Calculated properties

a-Sb39Ge22Te39 by r²SCAN+rVV10 (remark: a learned potential made the glass) => density ρ 5.83 g/cm3
YRuGaSb3 (R3m) by r²SCAN+rVV10 => density ρ 7.14 g/cm3, E_hull (compound itself excluded from the hull) 340 meV atom⁻¹, cohesion energy 4.07 eV/atom, electronic DOS g(EF) 0.45 per eV per atom